| Crystal | Space group | Theory | Remark | Result |
|---|---|---|---|---|
| CuBr3 | C2/m | r2SCAN+D3(BJ) | - | unit cell volume (Z = 4) 395.5 Å³; volume per atom 24.72 Å³ |
| SrCu2S2 | I4/mmm | PET-OMat-S (machine-learned potential) | - | conventional cell volume (10 atoms) 179.7 Å³ |
| Cs2NaInBr6 | Fm-3m | DFT-HSE06 | - | volume of the unit cell (40 atoms) 1427 Å³; volume per atom 35.66 Å³ |
| MnP-type WP | Pnma | r2SCAN-L | - | conventional cell volume (8 atoms) 118.2 Å³ |
| Nb5W4Co | P4/mmm | N12 | not the ground state; doubtful | unit-cell volume (Z = 1) 161.2 Å³ |
| SrGa2Si2O8 | C2/c | DFT-r2SCAN | - | conventional cell volume 1462 Å³; number of formula units Z 8 |
| LuWN3 | R3c | DFT-r2SCAN | - | unit cell volume (hexagonal axes, Z = 6) 362.4 Å³ |
| MoRu3 | Pmmn | PET-OMAD-S (machine-learned potential) | - | cell volume 110.1 Å³; number of formula units Z 2 |
| Hg3CdSe4 | I-42m | r2SCAN+rVV10 | - | unit cell volume 461.6 Å³; number of atoms in the cell 16 |
| K3Na3Bi2 | P3m1 | DFT-r2SCAN | - | conventional cell volume (8 atoms) 299.6 Å³; volume per atom 37.46 Å³ |
| Th7Rh3 | P6_3mc | DFT-r2SCAN | - | unit cell volume (Z = 2) 546.8 Å³ |
| Pt2Ga13 | P-1 | DFT-r2SCAN | - | volume of the conventional unit cell 271.4 Å³; number of formula units Z 1; volume per atom 18.09 Å³ |
| Zr3Sn | Cmcm | DFT-PBEsol | - | volume of the unit cell 344.2 Å³; number of formula units Z 4 |
| Co3Ge | I4/mmm | DFT-PBEsol | - | unit cell volume (8 atoms) 86.62 Å³ |
| Ge2O3 | R-3 | rev-vdW-DF2 | - | unit cell volume (hexagonal axes, Z = 6) 413.7 Å³ |
| Nb3Mo2C | P2_1/m | DFT-r2SCAN | - | unit cell volume (Z = 12) 1094 Å³ |